tetragonal Au2CuAl (I-4m2)
functional: EAM (force field)
unit cell volume (Z = 2): 125.5 Å³
volume per atom: 15.69 Å³

monoclinic AuBiTe (C2/c)
functional: LDA
remark: doubtful: it relaxed to a cell whose proportions differ from the given one's by over 8%
unit cell volume: 639.0 Å³
number of formula units Z: 8